Simulation summary

At the r²SCAN level, GaMnNb (#107) (remark: doubtful: it relaxed to a cell whose proportions differ from the given one's by over 8%) shows a conventional cell volume of 92.25 Å³ and a number of formula units Z of 2.
At the GGA-PBE level, AsCd2I (#156) shows a unit cell volume of 144.0 Å³ and a number of atoms in the cell of 4.
At the r²SCAN+rVV10 level, BiCrSb14Te24 (Cm) shows a unit-cell volume (80 atoms) of 2608 Å³.
According to HSE03, FeLa2P3Rh4 (#115) has a cell volume V of 168.1 Å³, a number of atoms in the cell of 10 and a volume per atom of 16.81 Å³.
At the r²SCAN+rVV10 level, I4Li3Na (#29) shows a unit cell volume (32 atoms) of 1097 Å³.
According to r²SCAN, As4BePb2Zn (#82) has a volume of the unit cell (16 atoms) of 399.2 Å³.
According to GGA-PBEsol, FeCoP (Pnma) has a volume of the conventional unit cell of 125.6 Å³, a number of formula units Z of 4 and a volume per atom of 10.47 Å³.
According to HSE, Ir4Pd3V (#139) has a volume of the unit cell of 224.7 Å³ and a number of atoms in the cell of 16.
According to PBE+D3(BJ), Al3B5N8 (#44) has a cell volume V (32 atoms) of 334.4 Å³.
According to r²SCAN, AgAuBiPd (#166) has a conventional cell volume (hexagonal axes) of 463.1 Å³ and a number of atoms in the cell of 24.
According to GGA-PBEsol, BiCs3 (#194) has a unit cell volume (8 atoms) of 445.4 Å³ and a volume per atom of 55.68 Å³.
At the r²SCAN level, Li2O4SiSr (#121) shows a cell volume V (16 atoms) of 178.3 Å³.